First-principles data

We ran MACE-MPA-0 (machine-learned potential) on MgAl2NbO6 (space group R32) and found that its cell volume V (hexagonal axes, 30 atoms) is 287.5 Å³.
We ran HSE03 on NbRh3In2 (space group P4/mmm) and found that its cell volume V (6 atoms) is 96.64 Å³.
When IrPSe (space group P2_13) is calculated with vdW-DF2, the cell volume V (12 atoms) is 222.4 Å³.
When CoNi3Be4 (space group R3) is calculated with r²SCAN, the cell volume V (hexagonal axes) is 216.5 Å³ and the number of atoms in the cell is 24.
We ran GGA-PBEsol on TaNbCN (space group Imm2) and found that its cell volume V is 87.44 Å³ and its number of formula units Z is 2.
We ran PET-OMat-S (machine-learned potential) on In2GaAlAs4 (space group Pmm2) and found that its cell volume V is 212.2 Å³, its number of formula units Z is 1 and its volume per atom is 26.52 Å³.
When LiBaBiICl5 (space group P1) is calculated with PET-OMat-S (machine-learned potential), the cell volume V (9 atoms) is 294.4 Å³ and the volume per atom is 32.71 Å³.
We ran GGA-PBE on cubic CuCr2O4 and found that its cell volume V (Z = 8) is 586.7 Å³.
When RbCu2TaTe4 (space group Ama2) is calculated with r²SCAN+rVV10, the cell volume V is 987.2 Å³, the number of atoms in the cell is 32 and the volume per atom is 30.85 Å³.
We ran PBE+D3(BJ) on SnPt2S6 (space group P-31m) and found that its cell volume V (Z = 1) is 181.3 Å³.
We ran HSE06+D3 on HgAt2 (space group P4_2/nmc) and found that its cell volume V (6 atoms) is 266.6 Å³ and its volume per atom is 44.43 Å³.
When CsBaRu4P4 (space group P4/mmm) is calculated with GGA-PBE, the cell volume V is 216.5 Å³, the number of atoms in the cell is 10 and the volume per atom is 21.65 Å³.
When Tl2SrTiS4 (space group Pmn2_1) is calculated with r²SCAN+rVV10, the cell volume V (Z = 2) is 467.5 Å³.
We ran r²SCAN on Ba2Rh3 (space group Cmce) and found that its cell volume V is 488.2 Å³ and its number of formula units Z is 4.
When Rb2NaRhI4Br2 (space group C2/m) is calculated with GGA-PBEsol, the cell volume V is 744.8 Å³, the number of formula units Z is 2 and the volume per atom is 37.24 Å³.
When Ca2C (space group Fm-3m) is calculated with HSE06, the cell volume V is 247.5 Å³, the number of atoms in the cell is 12 and the volume per atom is 20.62 Å³.
When LuNi2Ge2 (space group Fmmm) is calculated with r²SCAN, the cell volume V (20 atoms) is 308.3 Å³.
We ran r²SCAN on BeB2N2 (space group R-3m) and found that its cell volume V (hexagonal axes) is 105.8 Å³, its number of atoms in the cell is 15 and its volume per atom is 7.050 Å³.
When cubic perovskite SrMoO3 is calculated with GGA-PBEsol, the cell volume V (Z = 1) is 61.62 Å³.
When TaPO5 (space group C2/c) is calculated with PET-OMat-S (machine-learned potential), the cell volume V is 375.5 Å³ and the number of atoms in the cell is 28.
When Rb2CdO2 (space group I4/mmm) is calculated with r²SCAN+rVV10, the cell volume V is 237.8 Å³, the number of formula units Z is 2 and the volume per atom is 23.78 Å³.
When hexagonal Ga2S3 is calculated with r²SCAN, the cell volume V (30 atoms) is 659.2 Å³.
We ran PET-OMat-S (machine-learned potential) on CsScSeTe (space group R3m) and found that its cell volume V (hexagonal axes) is 396.6 Å³ and its number of formula units Z is 3.
We ran MACE-MPA-0 (machine-learned potential) on CoAgAl2 (space group P4mm) and found that its cell volume V (Z = 1) is 57.71 Å³.